Computed values

With DFT (r2SCAN), we obtain for monoclinic Mg4In2O6(O2) (Cm, #8) a volume of 11 Å³ per atom. With r2SCAN with hybrid band edges, we obtain for amorphous Y0.7Tb0.3O1.09N0.27 on 4H-SiC (remark: a learned potential made the glass; 4f levels left out) a hole barrier of 0.584 eV. Calculations on tetragonal Cr3MnRh12 (P4/mmm, #123) with DFT (r2SCAN) yield a largest spin moment within a sphere of 3.80 μB. Calculations on the (110) surface of Sc2NiAg (P4/mmm) (4.5 Å film) with hybrid DFT (HSE06) yield a work function of 3.2 eV. With r2SCAN+rVV10, we obtain for tetragonal MgF2(110) grown on tetragonal BAsO4(100) a work of separation of 0.762 J/m², a shortest distance across of 1.49 Å and an interface dipole of -0.275 eV. Calculations on monoclinic Cu8Fe2O5(PO4)4 (C2, #5) with r2SCAN+U yield a volume of 12 Å³ per atom. With DFT (r2SCAN), we obtain for orthorhombic K14ZnGe16 (Pmn2_1, #31) a mean Bader basin volume (K) of 24.8 Å³, a mean Bader basin volume (Zn) of 19.6 Å³ and a mean Bader basin volume (Ge) of 39.5 Å³. With DFT (r2SCAN), we obtain for tetragonal Ti2VAuN (P4/mmm, #123) a unscreened plasma energy of free electrons of 2.72 eV, a least unscreened plasma energy over polarisations of 2.61 eV, a lowest plasmon of 11.71 eV, a sunlight absorbed by an opaque piece of 46 %, a daylight through a 10 nm film of 17 % and a width of hyperbolic range of 0.00 eV.